crystal & space group & case & functional & remark & result \\
\hline
ScAlWO$_{6}$ & No. 163 & - & BEEF-vdW & - & volume 11.1 Å3/atom \\
KAl$_{3}$(SO$_{4}$)$_{2}$(OH)$_{6}$ & No. 166 & - & DFT-r2SCAN & - & in-plane electron effective mass m*$_{ab}$ 0.53 m₀; electron mass parallel to the c-axis 0.47 m₀ \\
KPb$_{2}$IO$_{6}$ & No. 14 & - & r2SCAN shifted to the HSE06 gap & - & long-wavelength refractive index 2.03; ε$_{inf}$ 4.11; refractive index at a wavelength of 589 nm 2.08; long-wavelength birefringence 0.043; birefringence at 589 nm 0.045; Abbe number V$_{d}$ 25 \\
InGa$_{6}$N$_{4}$As$_{3}$ & No. 160 & +1% (0001) biaxial strain & optPBE-vdW & - & density of states within about 0.4 eV of the Fermi energy 0.104 states/eV per atom \\
2H delafossite AgCoO$_{2}$ & - & substitutional Cd on the Ag site, in the growth regime where the defect forms most readily & r2SCAN with HSE06 band edges & further charges may be stable & defect formation energy with E$_{F}$ halfway between the VBM and CBM 0.77 eV \\
Ag$_{2}$ZrTeO$_{6}$ & No. 148 & - & DFT-r2SCAN & - & shear modulus μ 74.2 GPa; Young's modulus (Y) 195 GPa; Poisson's ratio (μ) 0.32; ρ 7.16 g/cc; bulk modulus 177 GPa; universal anisotropy factor A$_{U}$ 0.30 \\
CsNa2Sb & Fm-3m & - & DFT-HSE06 & - & effective mass of electrons 0.29 m₀ \\
LaFe$_{3}$(BO$_{3}$)$_{4}$ & No. 155 & - & Boltzmann equation in r2SCAN+U & without scattering by spins & r2SCAN+U Boltzmann-transport phonon thermal conductivity anisotropy factor (highest/lowest direction) at T = 600 K 1.15; r2SCAN+U BTE phonon thermal conductivity κ$_{ph}$ in the direction of poorest heat conduction at 600 K 2.09 W/mK; average κ$_{lat}$ (r2SCAN+U, 600 K) 2.30 W/mK \\
NaLaSe$_{2}$ & No. 166 & - & GW (G₀W₀@r2SCAN) & - & computed energy band gap 3.37 eV \\
LaCeBr$_{6}$ & No. 38 & - & r2SCAN+rVV10 & - & mean net atomic charge of La from Bader analysis 2.01 e; mean net atomic charge of Ce from Bader analysis 1.98 e; mean net atomic charge of Br from Bader analysis -0.66 e \\
K2SrV4O12 & P4/nbm & - & DFT-r2SCAN & - & K 3p orbital occupancy per atom 6.0; centre of gravity of the occupied K 3p states with respect to the top of the valence band -10.82 eV; V 3d orbital occupancy per atom 2.9; centre of gravity of the occupied V 3d states with respect to the top of the valence band -2.89 eV; O 2p orbital occupancy per atom 4.8; centre of gravity of the occupied O 2p states with respect to the top of the valence band -1.85 eV \\
Fe$_{3}$GaVO$_{8}$ & No. 8 & - & r2SCAN+U & - & ρ 4.66 g/cc; ΔE vs. competing phases 28 meV atom⁻¹ \\
BiAlOsO$_{6}$ & No. 149 & - & DFT-HSE06 & - & computed energy band gap 0.68 eV \\
AlNbO$_{4}$ & No. 119 & +1% (001) biaxial strain & DFT-r2SCAN & - & a-axis length 3.841 Å; c lattice constant 9.361 Å; ρ 4.422 g/cc; average nearest-neighbour interatomic distance 1.928 Å; minimum first-shell coordination distance d$_{min}$ of Al 1.897 Å; first-shell Al bond distance (max.) 1.953 Å \\
SiBC glass (atomic ratio Si:B:C = 20:72:8, density 2.234 g/cm³) & - & - & r2SCAN with HSE06's shift & a learned potential made the glass; this method failed a lab check: refractive index & refractive index (633 nm) 3.300 \\
Sc$_{2}$(SeO$_{3}$)$_{2}$(SeO$_{4}$) & No. 14 & Se-site vacancy, 4e (0.29, 0.1, 0.05), μ$_{i}$ from equilibrium with the host's decomposition phases & r2SCAN with HSE06 band edges & - & defect formation energy with E$_{F}$ halfway between the VBM and CBM 3.42 eV \\
KTb(SeO$_{4}$)$_{2}$ & No. 147 & - & DFT-r2SCAN & - & K 3p orbital occupancy per atom 6.0; centre of gravity of the occupied K 3p states with respect to the top of the valence band -10.72 eV; Tb 5d orbital occupancy per atom 1.2; centre of gravity of the occupied Tb 5d states with respect to the top of the valence band -3.23 eV; Se 4p orbital occupancy per atom 1.4; centre of gravity of the occupied Se 4p states with respect to the top of the valence band -5.12 eV \\
rock-salt TiN & Fm-3m & dilute Zr solute on Ti's site & DFT-r2SCAN & with a chemical potential of -2.86 eV for the replaced atom & enthalpy of dissolution of the solute from its elemental form -2.31 eV \\
chromatite (CaCrO$_{4}$) & - & substitutional As on the Cr site & DFT-HSE06 & further charges may be stable & transition level ε(0/-1) measured from the VBM 1.18 eV; transition level ε(0/-1) measured down from the CBM 2.52 eV \\
LiAlCr$_{4}$Te$_{8}$ & No. 216 & - & DFT-HSE06 & - & computed energy band gap 0.52 eV \\
Sr3Co4Si4 & I-43m & - & DFT-r2SCAN & The state that began with all its spins parallel has lost its moments, and lies 9.1 meV per spin above this order in r2SCAN, which is far less than parallel spins do in the model. So its spins don't follow the model, and none of these values can be relied on & mean local plus induced spin moment per Co atom 0.81 μ_B \\
NaLiGa2S4 & I-4 & - & DFT-HSE06 & - & computed energy band gap 4.06 eV \\
orthorhombic AlInN$_{2}$ (110) [wurtzite (10-10)] contacted by rhombohedral Y$_{2}$C (10-14) & - & - & r2SCAN+rVV10 with HSE06 band edges & this method failed a lab check: a barrier's change between two metals on one substrate & n-SBH -0.01 eV; p-SBH 2.52 eV \\
Bi$_{2}$GeO$_{5}$ & No. 36 & - & r2SCAN+rVV10 & - & κ$_{L}$ along the highest-κ direction at 300 K (r2SCAN, BTE) 2.28 W/mK \\
Y$_{4}$IrPd$_{3}$ & No. 123 & - & DFT-r2SCAN & - & unscreened Drude plasma energy 5.70 eV; unscreened plasma energy (minimum over polarisation directions) 5.26 eV; energy of the lowest-lying plasmon 11.20 eV; plasmonic FOM (−Re ε/Im ε) at 633 nm 0.62; absorptance averaged over the solar spectrum in the opaque limit 39 %; daylight transmission at 10 nm thickness 46 % \\
BaMg$_{3}$Pd & No. 221 & - & DFT-r2SCAN & - & R(450 nm) 47 %; R(550 nm) 46 %; R(633 nm) 43 %; R(650 nm) 42 % \\
Mo4InGeC2 & P-6m2 & N substituting for C, 1 in 8 & PET-OMat-S (machine-learned potential) & - & substitutional energy 0.01 eV \\
MoCrNiRu & No. 47 & - & r2SCAN + SOC & - & magnetocrystalline anisotropy constant 0.40 MJ/m³; MCA energy 0.13 meV per magnetic atom \\
Ni$_{2}$AuIn & No. 123 & -0.75% (100) biaxial strain & TASK & - & density of states within about 0.2 eV of the Fermi energy 0.272 states/eV per atom; mean magnitude of the group velocity on the Fermi surface 4.607 10⁵ m/s \\
amorphous Hf57Sc43 oxide & - & - & r2SCAN+rVV10 & a learned potential made the glass & mass density 7.40 g/cc \\
Sb$_{2}$AsSe$_{2}$ & No. 12 & - & r2SCAN+rVV10 shifted to the HSE06 gap & - & long-wavelength refractive index 4.28; ε$_{inf}$ 18.3; refractive index at a wavelength of 589 nm 4.89; long-wavelength birefringence 0.434; birefringence at 589 nm 1.775; direct optical absorption onset E$_{onset}$ at 1 μm⁻¹ 0.55 eV \\
SrMgPdZn & R3m & - & DFT-r2SCAN & - & real part of the relative permittivity at 633 nm -10; Im(ε) at 633 nm 5.8 \\